DFT results

When CoRh4Si2 (R-3m) (spins 120° spiral) is calculated with HSE12s (remark: doubtful), the energy relative to the parallel start is -42.71 meV per Co atom.